Crystal & Space group & System & Theory & Thermoelectric power (TEP) at 900 K with doping of 1e+18 per cubic centimetre [μV K⁻¹] & Thermoelectric power (TEP) at 900 K with doping of 1e+19 per cubic centimetre [μV K⁻¹] & Thermoelectric power (TEP) at 900 K with doping of 1e+20 per cubic centimetre [μV K⁻¹] & Thermoelectric power (TEP) at 900 K with doping of 1e+21 per cubic centimetre [μV K⁻¹] \\
\hline
AgO & P21/c & electrons & HSE06 with spin–orbit coupling & -274 & -463 & -317 & -134 \\